Computed values

## Bi₃S₆Sc in No. 148
r2SCAN+rVV10 results
formation energy: -0.83 eV/atom

## C₄H₉N₉O₅ in No. 2
r2SCAN+rVV10 results
elastic constant (C11): 20.8 GPa
elastic constant (C12): 14.3 GPa
elastic constant (C13): 13.2 GPa
elastic constant (C22): 58.7 GPa
elastic constant (C23): 28.4 GPa
elastic constant (C33): 90.6 GPa

## Zr3Te in P21/m
r²SCAN results
unscreened plasma energy of free electrons: 2.53 eV
least unscreened plasma energy over polarisations: 1.83 eV
lowest plasmon: 17.42 eV
sunlight absorbed by an opaque piece: 45 %
daylight through a 10 nm film: 23 %
width of hyperbolic range: 0.00 eV

## Sc2InP in R-3m
r²SCAN results
nearest neighbours (Sc–P): 2.58 Å
nearest neighbours (Sc–In): 3.13 Å

## PtTe in No. 166, +1.6% biaxial strain parallel to (0001)
HSE06+D3(BJ) results
density of states within about 0.2 eV of the Fermi level: 0.368 states/eV per atom
mean Fermi velocity: 10.03 10⁵ m/s
energy relative to the unstrained cell: 5.877 meV/atom
mean in-plane stress, positive in tension: 2.748 GPa

## AuF₆HRb₂ in No. 139
r2SCAN shifted to the HSE06 gap results
refractive index at 589 nm (across c): 1.62
refractive index at 589 nm (along c): 1.49

## C₁₆H₁₉NO₂ in No. 4
r2SCAN+rVV10 results
energy above hull: 192 meV/atom
cohesive energy: 4.81 eV/atom
density: 1.32 g/cm³

## BiCuS₂ in No. 6
HSE results
computed band gap: 1.03 eV
measured: BiCuS2 (Pnma): band gap 1.65 eV (approximate value)

## Ga₂RhSc₄Zn in No. 166
r²SCAN results
unscreened plasma energy of free electrons: 3.59 eV
least unscreened plasma energy over polarisations: 3.51 eV
lowest plasmon: 13.57 eV
sunlight absorbed by an opaque piece: 47 %
daylight through a 10 nm film: 30 %
width of hyperbolic range: 0.00 eV

## InN₆Y₅ in No. 10, +2.4% biaxial strain parallel to (010)
HSE results
lowest optical phonon at the zone centre (negative if imaginary): 57.60 cm⁻¹

## Ba₂NpO₆Zn in No. 225
r2SCAN+U results
computed band gap: 2.54 eV

## NbVNiRh in Pmmm
r²SCAN results
mean Bader charge (Nb): 0.95 e
mean Bader charge (V): 0.89 e
mean Bader charge (Ni): -0.66 e
mean Bader charge (Rh): -1.18 e